DFT results

DFT-r2SCAN gives Fe4CoRh3 (space group P4/mmm, no. 123) a net magnetization of 2.25 μB/atom. r2SCAN+rVV10 predicts that C2/m NbSb2(001) on Fm-3m ThO2(111) (remark: this method failed a lab check: work of separation) has a work of separation of 1.32 J/m². DFT-r2SCAN gives La2CuSiN4 (space group C2/m) a mean atomic volume of 14.0 Å³ per atom. DFT-r2SCAN predicts that V4Ru5Zn (space group P4/mmm) has a (ρλ)_max (worst transport axis) of 65.2 ×10⁻¹⁶ Ω m² and a spin polarisation of the current of 14 %. PET-OMat-S (machine-learned potential) predicts that Mg4SSeTe2 (space group R3m) has a heat of formation of -1.06 eV/atom. Meep, on r2SCAN with the gap of HSE06 gives MgTeO4 (space group P2/c, no. 13) an efficiency η of a metalens zone (λ = 532 nm) of 20.4 %. r2SCAN+rVV10 predicts that Rb2NbSe3 (space group P-1, no. 2) has a number of electrons in occupied 4p states per Rb atom of 6.0, a DOS-weighted average of E − E_VBM over occupied Rb 4p states of -11.26 eV, a number of electrons in occupied 4d states per Nb atom of 4.0, a number of electrons in occupied 4p states per Se atom of 4.7 and a DOS-weighted average of E − E_VBM over occupied Se 4p states of -2.51 eV. HSE06 + SOC predicts that the In0.25Ga0.75As0.125Sb0.875/In0.375Al0.625As0.5Sb0.5 heterojunction grown on GaSb(001) has a barrier height for electrons going from In0.25Ga0.75As0.125Sb0.875 to In0.375Al0.625As0.5Sb0.5 of 0.357 eV, a barrier height for holes going from In0.25Ga0.75As0.125Sb0.875 to In0.375Al0.625As0.5Sb0.5 of 0.473 eV, a calculated energy gap of In0.25Ga0.75As0.125Sb0.875 of 0.361 eV and a calculated energy gap of In0.375Al0.625As0.5Sb0.5 of 1.19 eV.